Computed values

Al18Nb6W76 metallic glass / DFT-r2SCAN (remark: a learned potential made the glass; some cells are partly ordered) / Kubo-Greenwood resistivity at 300 K: 164 μΩ cm
Ir28Ni63P9 metallic glass / DFT-r2SCAN (remark: a learned potential made the glass; some cells are partly ordered) / Kubo-Greenwood resistivity at 300 K: 99.5 μΩ cm
amorphous Cu25Nb18.8Ni18.8Ti18.8Zr18.8 / DFT-r2SCAN (remark: a learned potential made the glass) / Kubo-Greenwood resistivity at 300 K: 162 μΩ cm
Ni56Si8Y36 metallic glass / DFT-r2SCAN (remark: a learned potential made the glass) / Kubo-Greenwood resistivity at 300 K: 187 μΩ cm